First-principles data

We ran r²SCAN+U on a (01-12)-oriented KFe3(SeO4)2(OH)6 surface (No. 166) (terminated by O over 3 O and, on the other side, terminated by 2 O over 2 H) and found that its γ_avg is 0.57 J/m2, its E − E_VBM of occupied surface states is 0.59 eV and its mean direction-averaged surface stress (tensile positive) is 0.6 N/m.
We ran r2SCAN meta-GGA on a (110)-oriented Sr4Ir6O19 surface (No. 197) (terminated by O over Sr2O3 and, on the other side, terminated by Ir over SrO2) and found that its γ_avg is 1.25 J/m2 and its mean direction-averaged surface stress (tensile positive) is 0.5 N/m.
When a (100)-oriented BaCaSn3 surface (No. 64) (terminated by half a layer of Sn over 2 Ca and, on the other side, terminated by half a layer of Sn over Ba2Sn4) is calculated with r2SCAN meta-GGA, the γ_avg is 0.68 J/m2 and the mean direction-averaged surface stress (tensile positive) is 0.7 N/m.
We ran r2SCAN meta-GGA on the (001) surface of Ca2CoRhSn4 (Amm2) (ending in Ca over 2 Sn and Co and, on the other side, ending in Ca over 2 Sn and Rh) and found that its γ_avg is 0.69 J/m2 and its mean direction-averaged surface stress (tensile positive) is 0.3 N/m.
When a (101)-oriented chalcopyrite MgGeAs2 surface (terminated by half a layer of As over Mg) is calculated with r2SCAN meta-GGA, the γ_avg is 0.78 J/m2, the bulk CBM minus lowest unoccupied surface-state energy is 0.48 eV and the mean direction-averaged surface stress (tensile positive) is 2.2 N/m.
When a (001)-oriented CaNi5Ge3 surface (No. 127) (terminated by Ca over Ge and, on the other side, terminated by Ge over 2 Ni) is calculated with r2SCAN meta-GGA, the γ_avg is 1.20 J/m2 and the mean direction-averaged surface stress (tensile positive) is 0.1 N/m.
When a (110)-oriented Ba2CuGe2O7 surface (No. 113) (terminated by Ba over 2 O and, on the other side, terminated by GeO over 2 O) is calculated with r2SCAN meta-GGA, the γ_avg is 0.84 J/m2, the bulk CBM minus lowest unoccupied surface-state energy is 0.39 eV and the mean direction-averaged surface stress (tensile positive) is -0.3 N/m.
When a (001)-oriented SrAg2Si2 surface (No. 139) (terminated by 2 Ag over Si and, on the other side, terminated by Si over Sr) is calculated with r2SCAN meta-GGA, the γ_avg is 1.18 J/m2 and the mean direction-averaged surface stress (tensile positive) is -0.7 N/m.
When a (111)-oriented CsCl-type LaCd surface (terminated by Cd over La and, on the other side, terminated by La over Cd) is calculated with r2SCAN meta-GGA, the γ_avg is 0.93 J/m2 and the mean direction-averaged surface stress (tensile positive) is 0.6 N/m.
We ran r²SCAN+rVV10 on a (0001)-oriented LaY2ScSe6 surface (No. 146) (terminated by Y over 3 Se and, on the other side, terminated by Sc over 3 Se) and found that its γ_avg is 0.40 J/m2 and its mean direction-averaged surface stress (tensile positive) is 0.0 N/m.
When the (110) surface of V6CoGa (Pm-3) (ending in CoGa over 2 V and, on the other side, ending in 2 V over 2 V and 2 V) is calculated with r2SCAN meta-GGA, the γ_avg is 3.00 J/m2 and the mean direction-averaged surface stress (tensile positive) is 2.7 N/m.
We ran r2SCAN meta-GGA on a (100)-oriented ErCu4Au surface (No. 216) (terminated by half a layer of Cu over Au and, on the other side, terminated by half a layer of Cu over Er) and found that its γ_avg is 1.62 J/m2 and its mean direction-averaged surface stress (tensile positive) is 1.2 N/m.